formula  space group  case  method  remark  lattice thermal conductivity along the b axis at room temperature from the Boltzmann transport equation with a machine-learning potential [W/m·K]  MLIP-based BTE lattice thermal conductivity along c at room temperature [W/m·K]
MgIrF$_6$  #148  temperature: 300  Boltzmann equation in PET-OMat, on a structure that the potential relaxed and DFT didn't  without scattering by spins  5.34  7.64